* orthorhombic LaGaAl2 in Ama2: r2SCAN electrons per atom (filled shells, Ga 4p) 2.1, band centre from the Fermi level (filled shells, Ga 4p) -2.96 eV, electrons per atom (filled shells, Al 3p) 2.0, band centre from the Fermi level (filled shells, Al 3p) -3.00 eV
* triclinic V5Sb(PO4)6 in P1: r2SCAN+U electrons per atom (filled shells, P 3p) 1.0, band centre from the valence band top (filled shells, P 3p) -6.91 eV, electrons per atom (filled shells, O 2p) 5.0, band centre from the valence band top (filled shells, O 2p) -4.74 eV
* LaNb6Sn6 in P6/mmm: r2SCAN electrons per atom (filled shells, La 5d) 2.4, band centre from the Fermi level (filled shells, La 5d) -1.99 eV, electrons per atom (filled shells, La 4f) 0.1, band centre from the Fermi level (filled shells, La 4f) -1.73 eV, electrons per atom (filled shells, Nb 4d) 4.3, band centre from the Fermi level (filled shells, Nb 4d) -1.86 eV
* hexagonal La5AgPb3 in P63/mcm: r2SCAN electrons per atom (filled shells, Pb 6s) 1.5, band centre from the Fermi level (filled shells, Pb 6s) -8.23 eV, electrons per atom (filled shells, Pb 6p) 3.0, band centre from the Fermi level (filled shells, Pb 6p) -1.41 eV
* tetragonal MgIr4Ga3 in P4/mmm: r2SCAN electrons per atom (filled shells, Ir 5d) 8.2, band centre from the Fermi level (filled shells, Ir 5d) -3.15 eV, electrons per atom (filled shells, Ga 4s) 1.0, band centre from the Fermi level (filled shells, Ga 4s) -8.31 eV, electrons per atom (filled shells, Ga 4p) 2.3, band centre from the Fermi level (filled shells, Ga 4p) -4.94 eV
* tetragonal Ca2CuGa3Ge4 in P-4m2: r2SCAN electrons per atom (filled shells, Ge 4s) 1.4, band centre from the Fermi level (filled shells, Ge 4s) -8.72 eV, electrons per atom (filled shells, Ge 4p) 3.1, band centre from the Fermi level (filled shells, Ge 4p) -3.58 eV
* monoclinic MgPdZnGa2 in P21/m: r2SCAN electrons per atom (filled shells, Pd 4d) 9.4, band centre from the Fermi level (filled shells, Pd 4d) -4.06 eV, electrons per atom (filled shells, Zn 3d) 9.9, band centre from the Fermi level (filled shells, Zn 3d) -8.13 eV, electrons per atom (filled shells, Ga 4s) 1.3, band centre from the Fermi level (filled shells, Ga 4s) -6.84 eV
* rhombohedral Ce6NbO12 in R-3: r2SCAN+U electrons per atom (filled shells, Ce 5d) 1.2, band centre from the Fermi level (filled shells, Ce 5d) -4.73 eV, electrons per atom (filled shells, Ce 4f) 1.0, electrons per atom (filled shells, Nb 4d) 2.5, band centre from the Fermi level (filled shells, Nb 4d) -5.87 eV
* monoclinic C19H16ClNO3 in P21: r2SCAN+rVV10 electrons per atom (filled shells, C 2p) 2.8, band centre from the valence band top (filled shells, C 2p) -4.54 eV, electrons per atom (filled shells, H 1s) 0.7, band centre from the valence band top (filled shells, H 1s) -5.20 eV, electrons per atom (filled shells, O 2p) 4.4, band centre from the valence band top (filled shells, O 2p) -3.35 eV
* orthorhombic ScNi2Al5 in Immm: r2SCAN electrons per atom (filled shells, Sc 3d) 1.7, band centre from the Fermi level (filled shells, Sc 3d) -1.87 eV, electrons per atom (filled shells, Ni 3d) 8.9, band centre from the Fermi level (filled shells, Ni 3d) -2.45 eV, electrons per atom (filled shells, Al 3p) 2.3, band centre from the Fermi level (filled shells, Al 3p) -3.86 eV
* monoclinic Eu3Al2Ge4 in C2/m: r2SCAN electrons per atom (filled shells, Eu 5d) 1.6, band centre from the Fermi level (filled shells, Eu 5d) -3.19 eV, electrons per atom (filled shells, Eu 4f) 6.9, band centre from the Fermi level (filled shells, Eu 4f) -0.36 eV, electrons per atom (filled shells, Al 3p) 1.9, band centre from the Fermi level (filled shells, Al 3p) -4.34 eV
* pyroxene NaGe2VO6: r2SCAN+U electrons per atom (filled shells, Ge 4s) 0.5, band centre from the valence band top (filled shells, Ge 4s) -8.96 eV, electrons per atom (filled shells, Ge 4p) 1.0, band centre from the valence band top (filled shells, Ge 4p) -5.87 eV, electrons per atom (filled shells, V 3d) 3.1, band centre from the valence band top (filled shells, V 3d) -2.04 eV
* Ni15CuZn4 in P4/mmm: r2SCAN electrons per atom (filled shells, Ni 3d) 8.9, band centre from the Fermi level (filled shells, Ni 3d) -1.89 eV, electrons per atom (filled shells, Cu 3d) 9.7, band centre from the Fermi level (filled shells, Cu 3d) -3.16 eV, electrons per atom (filled shells, Zn 3d) 10, band centre from the Fermi level (filled shells, Zn 3d) -7.29 eV
* triclinic Na2AlSi3O8(OH) in P-1: r2SCAN electrons per atom (filled shells, O 2p) 5.2, band centre from the valence band top (filled shells, O 2p) -2.55 eV
* K2SiS4 in C2/m: r2SCAN+rVV10 electrons per atom (filled shells, K 3p) 6.0, band centre from the valence band top (filled shells, K 3p) -12.88 eV, electrons per atom (filled shells, Si 3p) 2.2, electrons per atom (filled shells, S 3p) 4.7, band centre from the valence band top (filled shells, S 3p) -2.20 eV
* cubic Lu2HgS4 in Fd-3m: r2SCAN electrons per atom (filled shells, Lu 5d) 1.8, electrons per atom (filled shells, Lu 4f) 14, band centre from the valence band top (filled shells, Lu 4f) -3.79 eV, electrons per atom (filled shells, Hg 5d) 10, band centre from the valence band top (filled shells, Hg 5d) -6.20 eV, electrons per atom (filled shells, S 3p) 4.8